First-principles data

triclinic Pb₅H₂Cl₁₂ (space group P1̄, #2); r²SCAN+rVV10; convex hull distance ΔE_hull: 65 meV per atom; E_coh per atom: 3.11 eV per atom; ρ_calc: 4.90 g/cm³; ΔHf (incl. SOC): -1.139 eV per atom
C4H6CdClN3O3S (space group P-1), (10-2) surface, ending in H (out of O2H) over 2 O (out of O2H) and C, from the bulk band edges; HSE06 hybrid DFT; surface ionization potential (IP): 8.14 eV
cubic IrSb (space group Fm3̄m, #225); DFT (PBEsol); calculated band gap: 0.00 eV
tetragonal Mg₂HgZnS₄ (space group I4̄2m, #121), N incorporated on the S sublattice (N_S); r²SCAN with HSE06 band edges; (+1/+2) defect level above the top of the valence band: 0.37 eV; (+1/+2) defect level below the bottom of the conduction band: 2.42 eV; (-1/+1) defect level above the top of the valence band: 0.93 eV; (-1/+1) defect level below the bottom of the conduction band: 1.86 eV
orthorhombic MgRuB₄ (space group Pbam, #55); r2SCAN meta-GGA; ρλ along the worst axis: 46.6 ×10⁻¹⁶ Ω m²
trigonal In₃As₂ (space group P3̄m1, #164); MACE-MPA-0 (machine-learned potential) (remark: doubtful: it relaxed to a cell whose proportions differ from the given one's by over 8%); lowest zone-center optical phonon frequency (negative if imaginary): 44.78 1/cm
Ti5Si3 (space group P63/mcm), (0001) surface; r2SCAN meta-GGA; workfunction: 3.18 eV; vs lab value: Ti5Si3 (P63/mcm): work function = 3.71 eV
xenon(110) [Fm3̄m] deposited on silver gallium telluride (110) [I4̄2d]; r²SCAN+rVV10 with HSE06 band edges; Ev(Xe) - Ev(AgGaTe₂): -2.98 eV; Ec(Xe) - Ec(AgGaTe₂): 2.93 eV
monoclinic Na₂CaPuSe₄ (space group P2/m, #10); r²SCAN+rVV10; convex hull distance ΔE_hull: 12 meV per atom; E_coh per atom: 4.10 eV per atom; ρ_calc: 5.22 g/cm³; ΔHf (incl. SOC): -1.734 eV per atom
tetragonal ScCo₂NiC (space group P4/mmm, #123); r²SCAN+rVV10; mean atomic volume: 10.9 A^3/atom
tetragonal CdBeSe₂ (space group I4̄2d, #122), temperature: 300; r²SCAN+rVV10; lattice thermal conductivity along the most conductive direction at 300 K (BTE, r2SCAN): 7.85 W/mK; r2SCAN-BTE orientationally averaged lattice thermal conductivity at 300 K in the isotopically pure limit: 7.57 W/mK; four-phonon (4ph) share of scattering among the phonons responsible for heat transport at 300 K from the Peierls–Boltzmann equation in r2SCAN: 11.6 %; mean free path above which phonons carry half of the heat at 300 K (Boltzmann transport, r²SCAN): 162.0 nm; BTE-calculated LTC along the a axis at 300 K using r2SCAN: 7.85 W/mK; lattice thermal cond. κ_latt ∥ b (T = 300 K, r2SCAN, Boltzmann eq.): 7.85 W/mK
orthorhombic LiSc₄Ge₄ (space group Pnma, #62); r2SCAN meta-GGA; magnetic moment per atom: 0.00 μ_B/atom
monoclinic Ra₂YCo₃O₇ (space group P2/m, #10); r²SCAN+U; ΔEf: -2.20 eV per atom
tetragonal NdHO (neodymium hydride oxide) (space group P4/nmm, #129); r2SCAN meta-GGA; wavenumber ν̃ of the most intense IR line: 769 1/cm; intensity of the strongest infrared line: 1825 km/mol; IR intensity summed over all modes: 5046 km/mol; highest polar longitudinal optical phonon frequency: 1126 1/cm
trigonal K₂IrF₆ (potassium hexafluoroiridate(IV)) (space group P3̄m1, #164); LAK; near-Fermi-level density of states (DOS, window half-width ≈ 0.2 eV): 0.802 states/eV per atom; spin polarization near the Fermi level: -100 %; largest local magnetic moment (spin contribution): 0.717 μB
ZrSnBr8 (space group P2); rVV10; lowest zone-center optical phonon frequency (negative if imaginary): 32.06 1/cm
Sc4NiRh2Pd (space group R-3m); r2SCAN meta-GGA; interband contribution to ε2 at 3 eV: 7.6; interband contribution to ε2 at 5 eV: 13
hexagonal NiRh₂Sb₃ (space group P6₃/mmc, #194); r²SCAN+rVV10; ρ_calc: 8.98 g/cm³; E_compound − E_competing phases: 269 meV per atom; E_coh per atom: 4.34 eV per atom; total DOS at the Fermi energy: 0.69 per eV per atom
monoclinic AgCuPO₄ (space group P2₁/c, #14), at 300 K; r2SCAN meta-GGA; lattice contribution to the thermal conductivity along a within one grain of size 100 nm: 0.96 W/mK; lattice contribution to the thermal conductivity along b within one grain of size 100 nm: 1.3 W/mK; single-grain lattice thermal conductivity κl (c axis, 100 nm grain): 1.1 W/mK
trigonal K₃NaAg₂H₆ (space group P3̄m1, #164); r2SCAN meta-GGA; density of states effective mass for electrons: 0.86 m_e; effective density of states in the conduction band at 300 K: 2e+19 cm⁻³; E_CB2 − E_CB1: 1.86 eV; effective mass (holes): 1.8 m_e; valence-band density-of-states effective mass: 8.6 m_e; hole effective density of states (Nv) at 300 K: 6.4e+20 cm⁻³
orthorhombic TaB (tantalum monoboride) (space group Cmcm, #63), -0.75% uniaxial strain along [001]; DFT (PBEsol); lowest zone-center optical phonon frequency (negative if imaginary): 170.9 1/cm
orthorhombic Ag₃NbS₂Se₂ (space group Cmm2, #35); M06-SX; calculated band gap: 2.64 eV
triclinic C₂₈H₂₈CdCl₂N₈ (space group P1̄, #2); HSE06 hybrid DFT; calculated band gap: 4.88 eV
cubic UAu₄Al (space group F4̄3m, #216); MACE-MPA-0 (machine-learned potential); lowest zone-center optical phonon frequency (negative if imaginary): -42.91 1/cm